When GaAlAg4B2S8 (space group C2) is calculated with PBEsol+D3(BJ) (remark: doubtful: it includes the strain energy of another functional's geometry), the ΔE_mix vs. I-4 Ag2GaBS4 and I-4 Ag2AlBS4 is -0.106 meV atom⁻¹.